Calculated properties

Within dielectric-dependent PBE0, amorphous Hf0.6Y0.4O1.54N0.17 on SiGe (remark: a learned potential made the glass; this method failed its lab check) is found to have a calculated Eg of the dielectric of 5.218 eV.